When As₃PSe₂Te₄ [Cm, monoclinic] is calculated with r²SCAN-L (remark: doubtful: it includes the strain energy of another functional's geometry), the formation energy is 0.03 eV/atom.
When MnNb₄W₃ [P4/mmm, tetragonal] is calculated with DFT-r2SCAN, the formation energy is 0.00 eV/atom.
We ran DFT-r2SCAN on Ca2YNpO6 [R3] and found that its formation energy is -3.46 eV/atom.
We ran r²SCAN+U on Ba₄Cu₃O₇ [Cmmm, orthorhombic] and found that its formation energy is -2.04 eV/atom.